Simulation summary

Task: estimate the r2SCAN result for YNi2In (space group P63/mmc) (remark: metallic, and in good metals electrons carry most of the heat).
Answer: electronic part of the thermal conductivity at room temperature derived from the electrical resistivity via the W–F law 32 W/m-K, Pugh's ratio B/G 2.51, longitudinal wave velocity 4.40 km s⁻¹, transverse wave speed cT 2.24 km s⁻¹, Debye-averaged speed of sound 2.51 km s⁻¹, TD 288 K and minimum lattice thermal conductivity 0.73 W/m-K

Q: What does r2SCAN give for tetragonal PdMoTi2 (space group #123) (remark: metallic, and in good metals electrons carry most of the heat)?
A: The electronic part of the thermal conductivity at room temperature derived from the electrical resistivity via the W–F law is 35 W/m-K, the Pugh's ratio B/G is 3.52, the longitudinal wave velocity is 5.49 km s⁻¹, the transverse wave speed cT is 2.49 km s⁻¹, the Debye-averaged speed of sound is 2.81 km s⁻¹, the TD is 335 K and the minimum lattice thermal conductivity is 0.93 W/m-K.